Computed values

## ordered Mn2In0.5Ga0.5C (P-6m2)
DFT (r2SCAN) results
Fermi-level density of states: 0.36 per eV per atom

## Br3GaNaTl (P21/m)
r2SCAN+rVV10 results
Br 4p PDOS per atom integrated over occupied states: 5.4
occupied Br 4p band center relative to the valence band maximum: -3.03 eV

## Ba2NiOsO6 (Fm-3m)
r2SCAN+U results
computed SOC-corrected band gap: 0.00 eV

## AgLa3S7Sn (P63), neutral missing lanthanum atom, in the lanthanum-rich limit
DFT (r2SCAN) results
unrelaxed defect formation energy: 10.61 eV